crystal  symmetry  case  functional  remark  result  expt.
Sr2BiPdO6  P2_1/c  -  DFT-r2SCAN  -  number of 2p electrons per oxygen atom in filled states 5.1; barycentre of the filled part of the O 2p band referenced to the Fermi energy -3.03 eV  -
InTiS2  R-3m  -  DFT-r2SCAN  -  bulk modulus B0 47 GPa  -
ScPtB4  Pbam  -  DFT-r2SCAN  -  bare intraband plasma frequency ħω_p 2.95 eV; lowest plasmon energy ħω_pl 21.08 eV; solar absorptance αs (opaque) 51 %; daylight transmittance of a 10 nm film 36 %; spectral extent of optical hyperbolicity 0.00 eV; average interband dielectric loss factor ε″ over the 800–2500 nm band 30  -
Ta3In  P4/mmm  -  DFT-PBEsol  -  elastic Debye temperature θD 292.6 K  -
AlSn3Cu2  Fmm2  -  revTPSS  -  near-Fermi-level density of states (DOS, window half-width ≈ 0.2 eV) 0.371 states/eV per atom  -
NbMo2C2N  Amm2  -  optPBE-vdW  -  calculated energy gap 0.0 eV  -
CoSb(PO4)2  P-1  -  DFT-HSE06  -  calculated energy gap 3.0 eV  -
LiSbF6  R-3  interstitial fluorine (F_i)  DD-RSH-CAM  -  (0/+) level relative to the valence band maximum 3.92 eV; donor ionization energy (0/+) 8.72 eV; acceptor ionization energy (−/0) 6.58 eV; (−/0) level's depth below the conduction band minimum 6.06 eV  -
ordered Ba0.5Sr0.5Al  Cmcm  -  r2SCAN+rVV10  -  calculated energy band gap of an isolated layer 0.00 eV  -
Hf2Pd  I4/mmm  -  DFT-r2SCAN  -  bulk modulus B0 144 GPa  -
ordered Ta1.75Nb0.25C  P3m1  -  DFT-r2SCAN  -  E_form -0.7 eV per atom  -
BaTiF6(11-20)/AlAs(110) interface  -  -  r2SCAN+rVV10 with HSE06 band edges  -  valence band offset Ev(BaTiF6) − Ev(AlAs) -5.93 eV; conduction band offset Ec(BaTiF6) − Ec(AlAs) -1.27 eV  -
Ta5Nb6Pt  Immm  -  DFT-r2SCAN  -  spectral extent of optical hyperbolicity 0.00 eV; average interband dielectric loss factor ε″ over the 800–2500 nm band 52  -
Ni2AuCu8(001) surface  C2/m  16.5 Å film  r2SCAN+rVV10  -  calculated energy gap 0.0 eV  -
SmMgTl  P-62m  -  r2SCAN + spin-orbit coupling  The undoped crystal's own electrons and holes change the coefficient by 10 μV/K or more up to 10²⁰ per cm³ at 300 K, up to 10²⁰ at 600 K and up to 10²¹ at 900 K, and the second set's often at heavier doping and lower temperature too. Those values, of which some even have their sign reversed, hang on the overlap, and on giving electrons and holes the same relaxation time. r2SCAN can close a real gap. In the DFT code and without spin-orbit coupling, HSE06 gives these bands no gap  Seebeck coefficient Sa of the undoped material at room temperature -19 uV/K; Seebeck coefficient Sa of the undoped material at 600 K -34 uV/K; Seebeck coefficient Sa of the undoped material at 900 K -43 uV/K; undoped thermopower at room temperature with ∇T along c -54 uV/K; undoped thermopower at 600 K with ∇T along c -37 uV/K; undoped thermopower at 900 K with ∇T along c -7 uV/K  -
BeAl2SiN4  I-42m  -  MS2  -  calculated energy gap 3.8 eV  -
NbWGe2Si2(100) surface  C2/m  12.2 Å film  DFT-PBEsol  -  specific surface energy 2.0 J/m^2  -
CaC2-type LuC2  I4/mmm  -  DFT-r2SCAN  -  ⟨q_Bader⟩(Lu) 1.94 e; ⟨q_Bader⟩(C) -0.97 e  -
ordered ZnS0.5Te0.5  Cm  -  B3LYP  -  calculated width of the largest electronic gap close to EF 1.484 eV; calculated E_gap (HOMO-LUMO) 1.484 eV  ZnS0.5Te0.5 (alloy): band gap = 2.36 eV
Sb2TeI  R-3m  -  r2SCAN+rVV10  -  average Bader volume of Sb 30.8 Å³; average Bader volume of Te 39.8 Å³; average Bader volume of I 42.3 Å³  -
Cu2CrSiS4  I-42m  -  r2SCAN shifted to the HSE06 gap  -  calculated E_onset − Eg 0.20 eV; photon energy at which the direct absorption coefficient reaches 10 μm⁻¹ 1.88 eV; coefficient of direct absorption for 589 nm light 7.3 per μm; ideal solar cell efficiency for a 0.5 μm thick absorber with direct absorption only 24.9 %  -
NbPdSi  Pnma  -  DFT-r2SCAN  -  superconducting pairing gap 0.33 meV; superconducting gap spread 31 %; London penetration depth λL 87 nm; coherence length in the superconducting state 120 nm; electronic specific heat coefficient γ including electron-phonon enhancement 6.2 mJ/(K² mol of formula units); Fermi-level density of states g(EF) summed over spin 0.57 per eV per atom  -
Pd4PtAg  Fddd  -  DFT-r2SCAN  -  principal EFG component Vzz at the Ag site -1.84 ×10²¹ V/m²; quadrupole asymmetry parameter for silver 0.19  -
Ti4AlPN2  P-6m2  -  DFT-r2SCAN  -  Re εr at 633 nm wavelength 6.1; imaginary part of the dielectric constant at a wavelength of 633 nm 22  -